At the r2SCAN+U level, monoclinic Ba3Cu2Al2F16 [P2_1, No. 4] shows a ΔE_hull of 0.0 meV/atom and a theoretical density of 4.82 g cm⁻³.